WxPt1−xSe2 (x = 0.85) (space group P6_3/mmc, No. 194), disordered solid solution / r2SCAN+rVV10 (remark: The cell didn't keep the structure that is given, since its atoms moved up to 1.4 Å from their sites, so its values are those of a distorted form) / avg. interatomic distance for bonded W–Se pairs: 2.54 Å / avg. interatomic distance for bonded Pt–Se pairs: 2.68 Å